Simulation summary

formula  symmetry  case  functional  result
La2Al3Sn3  Pmmm  -  r2SCAN  unscreened Drude ħω_p 5.81 eV; lowest principal unscreened plasma frequency 5.17 eV; lowest-energy plasmon 13.47 eV; plasmonic quality factor −ε_1/ε_2 at 633 nm 0.75; total solar absorptance of an opaque surface 27 %; luminous transmittance of a 10 nm thick film 21 %
BaSn2  P-3m1  -  HSE06+D3  calculated density 6.18 g/cm³; formation energy with respect to competing phases -26 meV/atom
LiNb3O8  Cmcm  C on O's site, site 4c at 0 0.79 0.25  r2SCAN with HSE06 band edges  (+4/+3) level relative to the valence band maximum 2.70 eV
PKU-5 (Al4B6O15)  -  temperature: 300  r2SCAN  largest principal value of the r2SCAN BTE lattice thermal conductivity tensor at room temperature 24.46 W/(m·K); mean κ_lat at room temperature with no phonon–isotope scattering (r2SCAN phonon BTE) 15.59 W/(m·K); proportion of heat-carrying phonon scattering due to four-phonon interactions in an r2SCAN BTE calculation at room temperature 4.8 %; phonon mean free path at 50% cumulative lattice thermal conductivity at room temperature (BTE, r2SCAN) 82.2 nm; a-axis lattice thermal conductivity at room temperature (r2SCAN, phonon BTE) 11.05 W/(m·K); κ_lat,b (300 K, BTE, r2SCAN) 11.05 W/(m·K)